Computed values

Sr2CrNbO6 (Fm-3m), (100) surface, ending in Sr2O2 over CrNbO4, from the bulk band edges
functional: r2SCAN+U
surface EA: 1.23 eV

Cs2F4O2W (C2/m, no. 12), (010) surface plane, d_slab = 12.3 Å
functional: HSE06 hybrid DFT
surface EA: 2.62 eV

O5PV (P4/nmm, no. 129), 2D form, 2 ML
functional: HISS
surface EA: 5.54 eV

Cd2MgS3 (Cmc2_1, no. 36), (100) surface plane, d_slab = 6.1 Å
functional: HSE06 hybrid DFT
surface EA: 3.41 eV

Ca3O6W (R-3, no. 148), (01-12) surface plane, top layer CaO2, then Ca, from the bulk band edges
functional: HSE06 hybrid DFT
surface EA: 0.78 eV

Al3GaP4 (P-43m, no. 215), (100) surface plane, top layer Al (out of GaAl), then 2 P, from the bulk band edges
functional: HSE06 hybrid DFT
surface EA: 3.51 eV

BP2Rb3 (C2/c, no. 15), (110) surface plane, top layer RbP, then Rb, from the bulk band edges
functional: r2SCAN+rVV10
surface EA: 0.94 eV

C8H4ClN2OTl (P21/c), (012) surface, ending in H over TlH2 and C, from the bulk band edges
functional: r2SCAN+rVV10
surface EA: 2.58 eV

BaSnO2 (P21/c), (001) surface, ending in O over Ba2Sn2O2, from the bulk band edges
functional: HSE06 hybrid DFT
surface EA: 1.35 eV

LiS2Sc (R-3m, no. 166), (10-14) surface plane, top layer LiS2Sc, then LiS2Sc, from the bulk band edges
functional: HSE06 hybrid DFT
surface EA: 3.47 eV

KAuS5 (Ibam), (010) surface, ending in half a plane of K over AuS2, from the bulk band edges
functional: r2SCAN meta-GGA
surface EA: 2.55 eV

AlPt2SbTi2 (I-42d, no. 122), (001) surface plane, top layer 2 Pt, then Ti2AlSb, from the bulk band edges
functional: r2SCAN meta-GGA
surface EA: 4.13 eV

ZrCuSiAs-type AsLaOZn (P4/nmm, no. 129), (101) surface plane, top layer La, then ZnO, from the bulk band edges
functional: HSE06 hybrid DFT
surface EA: 1.68 eV

Cs2O4Te (Pnma, no. 62), (101) surface plane, top layer 2 O, then Cs, from the bulk band edges
functional: HSE06 hybrid DFT
surface EA: 2.29 eV

CsOH·3H2O (P2_1/c, no. 14), (100) surface plane, top layer 2 H, then OH, from the bulk band edges
functional: HSE06 hybrid DFT
surface EA: 0.12 eV

Ca2Sb2O2Se3 (C2/m), (110) surface, ending in Se over SbO, from the bulk band edges
functional: r2SCAN meta-GGA
surface EA: 3.81 eV

CaO6RhSr3 (R-3c, no. 167), (02-21) surface plane, top layer O, then SrCaO (out of SrCaO2) and O, from the bulk band edges
functional: r2SCAN meta-GGA
surface EA: 3.30 eV

CdCu2SSe3Si (Cm, no. 8), (010) surface plane, d_slab = 8.0 Å
functional: DFT (PBEsol)
surface EA: 4.17 eV

BaAu2SiTe4 (I222), (011) surface, ending in half a plane of Ba over Te, from the bulk band edges
functional: r2SCAN+rVV10
surface EA: 3.31 eV

LuO9Ta3 (P2_1/m, no. 11), (10-2) surface plane, top layer 2 O, then 2 O and O, from the bulk band edges
functional: HSE06 hybrid DFT
surface EA: 3.74 eV

As4Ba4Ti (P-43n, no. 218), (210) surface plane, top layer BaAs (out of Ba5As), then 3 Ba (out of Ba5As), BaAs, BaAs5, Ti, Ba5As (out of Ba5As2) and Ba2As5, from the bulk band edges
functional: r2SCAN+rVV10
surface EA: 1.99 eV

AlCdCuS3 (Cm, no. 8), (010) surface plane, d_slab = 5.7 Å
functional: HSE06 hybrid DFT
surface EA: 3.71 eV

AgGaMg2Te4 (I-42m, no. 121), (001) surface plane, top layer a half-occupied layer of Mg, then 2 Te, from the bulk band edges
functional: r2SCAN+rVV10
surface EA: 4.60 eV

C12H16AgClN4O6 (P-421c), (001) surface, ending in 2 H over 2 H (out of H2O2), 2 C (out of C2N2), 2 H, C2O (out of C4O), half a plane of H, 2 C (out of C4O), 2 N (out of C2N2), 2 O (out of H2O2) and AgCl, from the bulk band edges
functional: HSE06 hybrid DFT
surface EA: -1.29 eV